formula  space group  system  theory  remark  substitutional energy [eV]
intermetallic MgZrAu₆  #12  Ta-for-Zr substitution, substituted fraction x = 1/4  PBEsol  -  1.86
ScMnAsO  #129  Cd-for-Sc substitution, substituted fraction x = 1/8  HSE06  doubtful: it includes the strain energy of another functional's geometry  4.55
ordered GaP₀.₂₅Sb₀.₇₅  #160  Sn-for-Ga substitution (site 1 of 4), substituted fraction x = 1/16  SG4  doubtful: it includes the strain energy of another functional's geometry  0.81
indium selenide In₃Se₄  #166  Sb-for-In substitution (6-fold site), substituted fraction x = 1/12  r2SCAN  doubtful: it includes the strain energy of another functional's geometry  1.39
tin disulfide  #166  Ag-for-Sn substitution (site 1 of 2), substituted fraction x = 1/12  LDA  doubtful  2.25
CaF2-type cobalt disilicide  -  Cr-for-Co substitution, substituted fraction x = 1/8  LDA  doubtful: it includes the strain energy of another functional's geometry  2.39
CaHf2Ir2  I4/mmm  Sc substituting for Hf, 1 in 10  PBEsol  -  0.05
ordered Hf₀.₅Zr₀.₃₇₅Ti₀.₁₂₅  #31  Y-for-Zr substitution (site 1 of 2), substituted fraction x = 1/12  r2SCAN  -  0.47
intermetallic Ti₂Co  #227  Bi-for-Ti substitution (6-fold site), substituted fraction x = 1/16  vdW-DF2  -  1.59
Ga₆PAs₂Sb₃  #1  Si-for-Sb substitution (site 3 of 3), substituted fraction x = 1/6  TPSS  doubtful: it includes the strain energy of another functional's geometry  0.50
GaAl₄BN₆  #143  C-for-N substitution (site 1 of 4), substituted fraction x = 1/18  PBEsol  -  4.89
SrGeOSe2  P212121  Ca substituting for Sr, 1 in 8  optPBE-vdW  doubtful: it includes the strain energy of another functional's geometry  0.32
β-lithium orthotantalate  #15  Co-for-Li substitution (site 3 of 3), substituted fraction x = 1/12  r2SCAN  -  3.45
intermetallic Sr₆PtBi₂  #189  K-for-Sr substitution (11-fold site), substituted fraction x = 1/18  vdW-DF2  doubtful: it includes the strain energy of another functional's geometry  0.24
α-mercury sulfide  -  Nb-for-Hg substitution, substituted fraction x = 1/12  PBEsol  doubtful: it includes the strain energy of another functional's geometry  -0.09
orthorhombic CoSe2  Pnnm  Al substituting for Co, 1 in 8  PET-OMat-S (machine-learned potential)  -  -0.22